Simulation summary

crystal & space group & theory & ε$_∞$ & lattice contribution to the permittivity ε$_{latt}$ & optical refractive index & birefringence & sub-bandgap reflectance & electronic part of the polarisability (α$_{el}$) [Å³ per formula unit] \\
\hline
SrCaNF & R3m & r2SCAN & 4.27 & 12.3 & 2.07 & 0.270 & 0.121 & 8.51 \\